First-principles data

Q: What does DFT (PBEsol) give for LaSi2Ge3 (Imm2)?
A: The cell volume (12 atoms) is 234.7 Å³.

Q: What does DFT (PBE) give for Au2Tl3Ga (Fmm2, orthorhombic)?
A: The cell volume (Z = 4) is 599.6 Å³.

Task: estimate the vdW-DF-C09 result for CoVO4 (Cmmm, orthorhombic).
Answer: cell volume (Z = 2) 108.7 Å³

Q: What does r2SCAN+U give for Li4Co3Sn3Nb2O16 (Cm, monoclinic)?
A: The cell volume (56 atoms) is 628.3 Å³ and the volume per atom is 11.22 Å³.

Task: estimate the WC result for Au (Fm-3m).
Answer: cell volume 68.40 Å³, number of atoms in the cell 4 and volume per atom 17.10 Å³

Task: estimate the r2SCAN+rVV10 result for InAlSiTe4 (I222, orthorhombic).
Answer: cell volume (14 atoms) 461.4 Å³

Q: What does DFT (PBEsol) give for NbRh3In2 (P4/mmm, tetragonal)?
A: The cell volume is 95.60 Å³ and the number of formula units Z is 1.

Q: What does DFT (PBEsol) give for Ti2Cu3 (P4/nmm)?
A: The cell volume (Z = 2) is 133.7 Å³ and the volume per atom is 13.37 Å³.